Calculated properties

r²SCAN run on BaAg2MnS4 (I222) finished: energy above the convex hull = 70 meV/atom, crystal binding energy relative to isolated atoms = 3.76 eV atom⁻¹, D(E_F) = 0.39 per eV per atom, γ_band = 7.28 mJ/(mol K²), crystallographic density D_x = 4.86 g cm⁻³